DFT results

Calculations on Sc4Cu3Ag in P4/mmm with DFT-r2SCAN yield an energy above hull of 2 meV/atom, a cohesive energy of 4.10 eV/atom, a states at Fermi level of 0.64 per eV per atom, an unenhanced Sommerfeld coefficient of 12.00 mJ/(mol K²) and a density of 5.61 g/cm³.